DFT results

crystal & space group & functional & minimum over directions of the r2SCAN phonon-limited resistivity ρ at 300 K [μΩ·cm] \\
\hline
Cu4Zn3Ga2 & R-3m & r2SCAN meta-GGA & 6.53 \\